With optB88-vdW, we obtain for 2H-TaS2 in P63/mmc a unit cell volume of 117.4 Å³ and a number of formula units Z of 2.
Calculations on Sc2BC2 in I4/mmm with MACE-MPA-0 (machine-learned potential) yield a unit cell volume of 116.7 Å³, a number of formula units Z of 2 and a volume per atom of 11.67 Å³.